PbP7 [P21/c] by r²SCAN => elastic stiffness C44 18.4 GPa, elastic stiffness C55 22.4 GPa, elastic stiffness C66 15.0 GPa, elastic stiffness C15 -0.2 GPa, elastic stiffness C25 4.2 GPa, elastic stiffness C35 5.2 GPa
Zn3AsCl2Br [Pm] by MACE-MPA-0 (machine-learned potential) => lowest optical-branch frequency at the BZ center (negative for an imaginary mode) 37.58 cm⁻¹